With r2SCAN, we obtain for AuSn (space group No. 71) (remark: doubtful: it relaxed to a cell whose proportions differ from the given one's by over 8%) a cell volume V (4 atoms) of 92.16 Å³.
With SevenNet-l3i5 (machine-learned potential), we obtain for MgAs2O6 (space group No. 12) a cell volume V of 237.1 Å³ and a number of formula units Z of 2.
Calculations on ordered Ga0.25Al0.75N (space group No. 6) with MACE-MPA-0 (machine-learned potential) yield a cell volume V (8 atoms) of 87.49 Å³.
With B3LYP, we obtain for Rb2Cu2TiS4 (space group No. 132) a cell volume V (Z = 2) of 450.2 Å³.
With r²SCAN+U, we obtain for Na2Mn(SO4)2·4H2O (space group No. 14) a cell volume V (Z = 2) of 504.0 Å³.
With TPSS, we obtain for YbPd2 (space group No. 227) a cell volume V (Z = 8) of 434.9 Å³.
With r2SCAN, we obtain for CoNi3Ag4 (space group No. 160) a cell volume V (hexagonal axes, 24 atoms) of 338.3 Å³ and a volume per atom of 14.10 Å³.
With MACE-MPA-0 (machine-learned potential), we obtain for SiS2 (space group C2) a cell volume V of 643.6 Å³, a number of formula units Z of 8 and a volume per atom of 26.82 Å³.
Calculations on ScZr3N5 (space group Pbam) with r2SCAN yield a cell volume V (36 atoms) of 443.2 Å³ and a volume per atom of 12.31 Å³.
With r2SCAN, we obtain for AST zeolite SiO2 (space group No. 225) a cell volume V (Z = 40) of 2506 Å³.
With r2SCAN, we obtain for Pb6ZnSTe6 (space group No. 160) a cell volume V (hexagonal axes) of 1358 Å³ and a number of atoms in the cell of 42.
With r2SCAN, we obtain for KCu2Cl4F (space group No. 123) a cell volume V (Z = 1) of 156.1 Å³.
Calculations on TiO(SO4) (space group No. 62) with r2SCAN yield a cell volume V of 384.4 Å³ and a number of atoms in the cell of 28.
With PET-OMat-S (machine-learned potential), we obtain for ordered Hg0.4Mg0.6S0.8Se0.2 (space group No. 160) a cell volume V (hexagonal axes) of 759.9 Å³ and a number of atoms in the cell of 30.
With r2SCAN, we obtain for Mg2Cu2Ga3 (space group No. 12) a cell volume V of 224.7 Å³ and a number of formula units Z of 2.
Calculations on Zr2Zn3 (space group No. 63) with PBEsol yield a cell volume V (20 atoms) of 345.2 Å³.
Calculations on KGeP (space group No. 160) with r2SCAN yield a cell volume V (hexagonal axes) of 226.7 Å³ and a number of atoms in the cell of 9.
Calculations on MoPt4 (space group No. 87) with mBEEF yield a cell volume V of 146.1 Å³, a number of atoms in the cell of 10 and a volume per atom of 14.61 Å³.
Calculations on Zr6NS8O33F9 (space group P1) with r2SCAN yield a cell volume V (Z = 1) of 1252 Å³.
Calculations on Fe3CoPt4Ni6 (space group No. 6) with PBEsol yield a cell volume V (14 atoms) of 171.7 Å³.
Calculations on Fe2Ni2N (space group P4/mmm) with PBE yield a cell volume V of 53.54 Å³ and a number of atoms in the cell of 5.
Calculations on Ca2Co2SiN (space group No. 71) with MACE-MPA-0 (machine-learned potential) yield a cell volume V (Z = 2) of 195.1 Å³.
With rVV10, we obtain for ordered CoSeBr0.25Cl0.75 (space group No. 1) (remark: doubtful: it relaxed to a cell whose proportions differ from the given one's by over 8%) a cell volume V of 237.7 Å³ and a number of atoms in the cell of 12.
Calculations on BiSbO4 (space group No. 88) with HSEsol+SOC yield a cell volume V (Z = 4) of 316.8 Å³.